According to DFT-r2SCAN, Al<sub>2</sub>CO (space group P-4m2, No. 115) has an Al-projected mean phonon frequency of 385 cm^-1, a C-projected mean phonon frequency of 695 cm^-1 and an O-projected mean phonon frequency of 433 cm^-1.
At the r2SCAN+D4 level, ordered Mg<sub>0.4</sub>Cd<sub>0.2</sub>Zn<sub>0.4</sub>Se (space group I-4m2, No. 119) shows a theoretical band gap E<sub>g</sub> of 2.10 eV.
According to r2SCAN+rVV10, La4BiPTe2 (space group P2/m) has a V/N of 32.9 Å3/atom.
According to DFT-r2SCAN, BaIrAgIn2 (space group P4/mmm) has a perceptual lightness L* of 71, a CIELAB a* (+ red, − green) of -1, a b* of -4 and a chroma (C*<sub>ab</sub>) of 4.
At the DD-RSH-CAM level, lanthanum at the aluminum position (La<sub>Al</sub>) in yttrium aluminum garnet (Y<sub>3</sub>Al<sub>5</sub>O<sub>12</sub>) (crystallographic site 16a located at 0, 0, 0) shows a no-phonon line energy for electron trapping by the defect in charge state +1 of 6.50 eV, a reorganisation energy λ for electron capture by a centre of charge +1 of 1.80 eV, an average phonon energy for electron capture in charge state +1 of 64 meV, a HR factor S, lower limit (e⁻ capture, charge state +1) of 28.1, a classical barrier for nonradiative electron capture in the +1 charge state of 3.07 eV and a PL peak position for radiative electron capture by the +1 charge state of 4.70 eV.
According to DFT-r2SCAN, Y<sub>3</sub>Sc<sub>2</sub> (space group R-3m, No. 166) has a heat of formation of 0.09 eV/atom.
According to DFT-r2SCAN, RbC<sub>4</sub>N<sub>5</sub> (space group P2<sub>1</sub>/c, No. 14) has a rubidium 4p occupation number per atom of 6.0, an occupied Rb 4p band center relative to the valence band maximum of -8.17 eV, a carbon 2p occupation number per atom of 2.6, an occupied C 2p band center relative to the valence band maximum of -4.86 eV, a nitrogen 2p occupation number per atom of 3.4 and an occupied N 2p band center relative to the valence band maximum of -2.62 eV.
According to DFT-r2SCAN, NpOSe (space group P4/nmm, No. 129) has a neptunium 6d occupation number per atom of 1.6, a centroid of the occupied Np 6d PDOS (E<sub>F</sub> = 0) of -4.00 eV, a neptunium 5f occupation number per atom of 3.9, a centroid of the occupied Np 5f PDOS (E<sub>F</sub> = 0) of -1.25 eV, an oxygen 2p occupation number per atom of 4.6 and a centroid of the occupied O 2p PDOS (E<sub>F</sub> = 0) of -4.81 eV.
According to DFT-r2SCAN, YRuRh (space group Imma, No. 74) has a heat of formation of -0.54 eV/atom.
At the r2SCAN+rVV10 with HSE06 band edges level, a native tellurium interstitial (Te<sub>i</sub>) in Te<sub>2</sub>O<sub>3</sub>F<sub>2</sub> (space group P-1, No. 2) (remark: further charges may be stable) shows an unpaired electron number in the q = -4 state of 0.00.
According to OFR2, AgCu<sub>4</sub>Al<sub>3</sub> (space group P3m1, No. 156) has a V/N of 13.6 Å3/atom.
According to r2SCAN shifted to the HSE06 gap, ordered NaMg<sub>0.5</sub>Cd<sub>0.5</sub>F<sub>3</sub> (space group P2<sub>1</sub>/c, No. 14) has a refractive index n (λ → ∞) of 1.42, an ion-clamped dielectric constant of 2.01, an optical constant n at 589 nm of 1.42, a long-wavelength Δn of 0.002, a 589 nm birefringence of 0.003 and a ν<sub>d</sub> of 89.